First-principles data

DFT-PBE run on SnS2 [Fd-3m] finished: unit cell volume = 1176 Å³, number of formula units Z = 16
r²SCAN+SOC run on TaTi2InB [P4/mmm] finished: unit cell volume (5 atoms) = 81.36 Å³
MACE-MPA-0 (machine-learned potential) run on VMoN2 [P-6m2] finished: unit cell volume (4 atoms) = 37.58 Å³
DFT (r2SCAN) run on SrW4Ge [Pmma] finished: unit cell volume = 1459 Å³, number of formula units Z = 12, volume per atom = 20.26 Å³
DFT (r2SCAN) run on InVSe2 [P-6m2] finished: unit cell volume = 87.09 Å³, number of atoms in the cell = 4, volume per atom = 21.77 Å³
hybrid DFT (HSE06) run on CuGaSiSe4 [I-4] finished: unit cell volume = 321.7 Å³, number of formula units Z = 2, volume per atom = 22.98 Å³
DFT (r2SCAN) run on Mg4HfN4 [R-3m] finished: unit cell volume (hexagonal axes, Z = 3) = 305.9 Å³
DFT (r2SCAN) run on Ir2As [Fm-3m] finished: unit cell volume (Z = 4) = 187.9 Å³